Within DFT-HSE06, Ba2UMnO6 in Fm-3m, #225 is found to have a calculated gap between filled and empty levels of 1.782 eV and a largest spin moment on one atom of 4.070 μB.

Within DFT-HSE06, the BaDy2PdO5 (001) surface in P4/mbm, #127 (terminated by a half-occupied layer of O, with Dy2O beneath, from the bulk band edges) (remark: 4f levels left out) is found to have a surface electron affinity of 3.12 eV.

Li on Ca's site in CaMgSe2 in R-3m (in the growth that favours it most) was studied in r2SCAN with HSE06 band edges (remark: further charges may be stable), where its formation energy with Fermi level at valence band top (charge +1) equals 0.95 eV, its formation energy with Fermi level at valence band top (charge 0) equals 0.89 eV and its formation energy with Fermi level at valence band top (charge -1) equals 1.08 eV.

Within DFT-HSE06, Li on Hg's site in HgCd2Se3 in Cc is found to have a transition level above valence band (0/-1) of 0.04 eV and a transition level below conduction band (0/-1) of 0.90 eV.

Pb3Zn2Se5 in R3m, #160 (+2% biaxial strain in the (0001) plane, other dimensions held) was studied in r2SCAN+rVV10, where its mean distance to the nearest neighbour equals 2.652 Å, its shortest distance from Pb to its first shell of neighbours equals 2.878 Å and its longest distance from Pb to its first shell of neighbours equals 2.906 Å.

Within r2SCAN+rVV10, InSbTe2 in R3m, #160 is found to have an interband ε2 (3 eV) of 19 and an interband ε2 (5 eV) of 3.1.

Within DFT-r2SCAN, Ca2Pt4InSi3 in P-4m2 is found to have a mean Bader basin volume (Ca) of 13.1 Å³, a mean Bader basin volume (Pt) of 25.2 Å³, a mean Bader basin volume (In) of 17.2 Å³ and a mean Bader basin volume (Si) of 13.5 Å³.

LaCuGaGe2 in I-4m2, #119 was studied in DFT-r2SCAN, where its unscreened plasma energy of free electrons equals 5.04 eV, its least unscreened plasma energy over polarisations equals 4.14 eV, its lowest plasmon equals 14.21 eV, its plasmonic quality −ε1/ε2 at 633 nm equals 0.07, its sunlight absorbed by an opaque piece equals 40 % and its daylight through a 10 nm film equals 21 %.

Within DFT-r2SCAN, YNi3Ga2 in P6/mmm, #191 is found to have a vibrational free energy (50 K) of 31 meV/atom, a vibrational free energy (100 K) of 28 meV/atom, a vibrational free energy (200 K) of 10 meV/atom, a vibrational free energy (298 K) of -19 meV/atom, a vibrational free energy (600 K) of -151 meV/atom and a vibrational free energy (1000 K) of -386 meV/atom.

A chemically disordered alloy of Hf0.5Zr0.5SiO4 in I4_1/amd, #141 was studied in DFT-r2SCAN, where its mixing energy equals 0.2 meV/atom, its interaction parameter equals 0.005 eV per shared site, its density equals 5.78 g/cm³ and its volume above Vegard's law equals 0.0 %.

Sr3PtCu in P21/m was studied in DFT-r2SCAN, where its resistivity times mean free path along worst axis equals 31.0 ×10⁻¹⁶ Ω m².

Y2AuZn in P4/mmm, #123 was studied in DFT-r2SCAN, where its shear modulus equals 40.0 GPa, its Young's modulus equals 102 GPa, its Poisson ratio equals 0.28, its density equals 8.02 g/cm³, its hydrostatic bulk modulus equals 78.0 GPa and its universal anisotropy index equals 0.12.

Within r2SCAN+rVV10, K2CaPbBr6 in P2_1/c, #14 is found to have a field gradient Vzz (K) of -0.89 ×10²¹ V/m², a field gradient's asymmetry (K) of 0.63, a quadrupole coupling size (K) of 1.29 MHz, a highest NQR line (K) of 0.687 MHz, a field gradient Vzz (Ca) of 0.40 ×10²¹ V/m² and a field gradient's asymmetry (Ca) of 0.04.

the SrCa(SO4)2 (100) surface in Pmmn, #59 was studied in DFT-r2SCAN, where its surface energy equals 0.33 J/m2.

Within DFT-r2SCAN, Mg5Au4Sn in P4/mmm is found to have a calculated band gap of 0.00 eV.

Ca6Te2Se3 in C2/m, #12 was studied in MACE-MPA-0 (machine-learned potential), where its lowest optical phonon at the zone centre (negative if imaginary) equals 51.56 cm⁻¹.

CaPd2F6 in C2/c, #15 was studied in DFT-r2SCAN, where its electron effective mass equals 3.80 m_e.

Cr3Ir5 in Amm2, #38 was studied in DFT-r2SCAN, where its states at the Fermi level equals 0.61 per eV per atom.

Within r2SCAN+rVV10 shifted to the HSE06 gap, Na4TlBr5 in Immm is found to have a refractive index at long wavelengths of 1.83, an electronic permittivity of 3.36, a refractive index at 589 nm of 1.89, a birefringence at long wavelengths of 0.068, a birefringence at 589 nm of 0.088 and a Abbe number of 21.

La2CoS in Cmcm was studied in r2SCAN+rVV10, where its formation energy equals -1.18 eV/atom.

Within r2SCAN+rVV10, Bi2Ge3Se6 in R3m is found to have a bulk modulus of 32 GPa.

VSeS in Pm, #6 was studied in rev-vdW-DF2, where its formation energy equals -0.89 eV/atom.

LaRh2B2C in I4/mmm, #139 (on the lattice of LaRh2B2N) was studied in DFT-PBEsol, where its lowest optical phonon at the zone centre (negative if imaginary) equals 114.8 cm⁻¹.

C22H18O2 in P-1, #2 (at 3 GPa) was studied in rVV10, where its change in volume equals -12.79 %.